First-principles data

Q: What does DFT-r2SCAN give for Rh2PtZn4 (I4/mmm, No. 139)?
A: The bandwidth of hyperbolic dispersion is 0.00 eV and the interband ε2 averaged over 800–2500 nm is 26.